Computed values

With r2SCAN+rVV10, we obtain for Sn₂TeAt₂ [R-3m] a constant-volume heat capacity (Cv, 50 K) of 91.0 J/(mol K), a constant-volume heat capacity (Cv, 100 K) of 114.0 J/(mol K), a constant-volume heat capacity (Cv, 200 K) of 122.0 J/(mol K), a constant-volume heat capacity (Cv, 298 K) of 123.5 J/(mol K), a constant-volume heat capacity (Cv, 600 K) of 124.5 J/(mol K) and a constant-volume heat capacity (Cv, 1000 K) of 124.5 J/(mol K).
With r2SCAN+rVV10, we obtain for In₂Te₂S [Imm2] a constant-volume heat capacity (Cv, 50 K) of 59.0 J/(mol K), a constant-volume heat capacity (Cv, 100 K) of 92.5 J/(mol K), a constant-volume heat capacity (Cv, 200 K) of 113.5 J/(mol K), a constant-volume heat capacity (Cv, 298 K) of 119.0 J/(mol K), a constant-volume heat capacity (Cv, 600 K) of 123.5 J/(mol K) and a constant-volume heat capacity (Cv, 1000 K) of 124.0 J/(mol K).
With r²SCAN, we obtain for the La-Zn-In compound La₄ZnIn₂ [R-3m] an E_above_hull of 97 meV per atom, a cohesive energy of 3.55 eV atom⁻¹, a D(EF) of 0.73 per eV per atom, a γ_bare of 12.11 mJ/(mol K²) and a crystallographic density Dx of 6.09 g cm⁻³.
Calculations on HfFe2Al [P4/mmm] (P4/mmm order with 67% unlike pairs) with PBEsol+DMFT yield a γ of 18.672 mJ/(mol K²).
Calculations on Sc3NiRh [P21/m] with r²SCAN yield an E_above_hull of 50 meV per atom, a cohesive energy of 5.02 eV atom⁻¹, a D(EF) of 0.64 per eV per atom, a γ_bare of 7.55 mJ/(mol K²) and a crystallographic density Dx of 5.31 g cm⁻³.
Calculations on MgCoGa [Pmmm] with r²SCAN yield an E_above_hull of 92 meV per atom, a cohesive energy of 3.20 eV atom⁻¹, a D(EF) of 0.019 per eV per atom, a γ_bare of 0.12 mJ/(mol K²) and a crystallographic density Dx of 5.15 g cm⁻³.
With PBEsol+DMFT, we obtain for Sr2ZrNbO6 [I4/m] a γ of 10.15 mJ/(mol K²).
Calculations on LaTa₃O₉ (lanthanum tantalum oxide) [Pnma] with r²SCAN yield a constant-volume heat capacity (Cv, 50 K) of 40 J/(mol K), a constant-volume heat capacity (Cv, 100 K) of 104 J/(mol K), a constant-volume heat capacity (Cv, 200 K) of 196 J/(mol K), a constant-volume heat capacity (Cv, 298 K) of 246 J/(mol K), a constant-volume heat capacity (Cv, 600 K) of 299 J/(mol K) and a constant-volume heat capacity (Cv, 1000 K) of 315 J/(mol K).
With r²SCAN, we obtain for Ag₂PdO₂ (silver palladium oxide) [Immm] a S_vib(50 K) of 27.0 J/(mol K), a S_vib(100 K) of 64.0 J/(mol K), a S_vib(200 K) of 121.0 J/(mol K), a S_vib(298 K) of 162.0 J/(mol K), a S_vib(600 K) of 243.0 J/(mol K) and a S_vib(1000 K) of 305.5 J/(mol K).
With r2SCAN+rVV10, we obtain for LiUO2(PO4)·4H2O [P4/n] a S_vib(50 K) of 29 J/(mol K), a S_vib(100 K) of 90 J/(mol K), a S_vib(200 K) of 212 J/(mol K), a S_vib(298 K) of 315 J/(mol K), a S_vib(600 K) of 552 J/(mol K) and a S_vib(1000 K) of 762 J/(mol K).
With r²SCAN, we obtain for CaAg₂P₄O₁₂ [P4/nbm] a S_vib(50 K) of 38 J/(mol K), a S_vib(100 K) of 112 J/(mol K), a S_vib(200 K) of 251 J/(mol K), a S_vib(298 K) of 365 J/(mol K), a S_vib(600 K) of 619 J/(mol K) and a S_vib(1000 K) of 840 J/(mol K).
Calculations on Co₆₀Zr₁₂Mo₈Si₂₀ metallic glass with r²SCAN (remark: a learned potential made the glass) yield a vibrational entropy at 300 K of 3.48 k_B per atom and a zero-point vibrational energy of 39.2 meV per atom.
Calculations on Ca4YPt5 [P4/mmm] with r²SCAN yield an E_above_hull of 33 meV per atom, a cohesive energy of 5.10 eV atom⁻¹, a D(EF) of 0.21 per eV per atom, a γ_bare of 5.0 mJ/(mol K²), a crystallographic density Dx of 9.70 g cm⁻³ and an energy of formation including the spin-orbit interaction of -0.954 eV atom⁻¹.
Calculations on Ti₃VS₃Se₅ [P3m1] with PBEsol+DMFT yield a γ of 17.32 mJ/(mol K²).
Calculations on MgAl₁₀GeN₁₂ [P-42m] with first-order quasi-harmonic phonons in HSE06 (with r2SCAN's k-mesh correction) yield a HSE06 direction-averaged linear CTE at 300 K of 3.3 ppm/°C, a linear expansion coefficient α averaged over 300–1000 K with the HSE06 hybrid functional of 5.1 ppm/°C, a HSE06 Grüneisen parameter γ at 300 K of 0.82, a HSE06 thermal pressure coefficient at 300 K of 1.96 MPa/K, a KR (300 K, HSE06) of 199.8 GPa and an isobaric molar heat capacity at 300 K using the HSE06 hybrid functional of 367 J/(mol K).
Calculations on PdNiInSn [P4mm] with PBEsol+DMFT yield a γ of 4.496 mJ/(mol K²).
Calculations on Ga₂(SeO₃)₃ [P6₃/m] with r²SCAN yield a constant-volume heat capacity (Cv, 50 K) of 43 J/(mol K), a constant-volume heat capacity (Cv, 100 K) of 108 J/(mol K), a constant-volume heat capacity (Cv, 200 K) of 202 J/(mol K), a constant-volume heat capacity (Cv, 298 K) of 258 J/(mol K), a constant-volume heat capacity (Cv, 600 K) of 319 J/(mol K) and a constant-volume heat capacity (Cv, 1000 K) of 337 J/(mol K).
Calculations on Ti2VSi2Ge [Cmmm] with PBEsol+DMFT yield a γ of 10.026 mJ/(mol K²).
Calculations on TeS [P2₁2₁2₁] with r2SCAN+rVV10 yield a S_vib(50 K) of 18.4 J/(mol K), a S_vib(100 K) of 37.4 J/(mol K), a S_vib(200 K) of 64.4 J/(mol K), a S_vib(298 K) of 82.6 J/(mol K), a S_vib(600 K) of 116.2 J/(mol K) and a S_vib(1000 K) of 141.4 J/(mol K).
Calculations on B20 CoGe [P2₁3] (under biaxial strain of -3.6% in the (001) plane, other dimensions fixed) with PBEsol+DMFT yield a γ of 1.356 mJ/(mol K²).
With a learned potential, harmonic, at constant volume, on a structure that the potential relaxed and DFT didn't, we obtain for MoSi₁₅C₁₆ [I-43m] (element: Mo) a harmonic heat capacity at 298 K by a learned potential of 435 J/(mol K).
With r²SCAN, we obtain for the Rh-Fe-Ga compound Rh₂FeGa [P4/mmm] an E_above_hull of 40 meV per atom, a cohesive energy of 5.10 eV atom⁻¹, a D(EF) of 0.44 per eV per atom, a γ_bare of 4.16 mJ/(mol K²) and a crystallographic density Dx of 10.24 g cm⁻³.
With r²SCAN, we obtain for Sc₃AsSe [P2₁/m] an E_above_hull of 76 meV per atom, a cohesive energy of 4.83 eV atom⁻¹, a D(EF) of 0.52 per eV per atom, a γ_bare of 6.15 mJ/(mol K²) and a crystallographic density Dx of 4.40 g cm⁻³.
With r2SCAN+U+rVV10, we obtain for K2LiCu2Cl6 [C2/m] an E_above_hull of 73 meV per atom, a D(EF) of 0.37 per eV per atom, a γ_bare of 9.6 mJ/(mol K²) and a crystallographic density Dx of 2.66 g cm⁻³.